Computed values

| crystal | symmetry | method | result |
|---|---|---|---|
| InOsTcO6 | P-421m | r2SCAN meta-GGA | unit-cell volume (18 atoms) 208.4 Å³ |
| trigonal PtCoNi | P3m1, no. 156 | HSE06 hybrid DFT | volume of the conventional unit cell (Z = 2) 79.45 Å³ |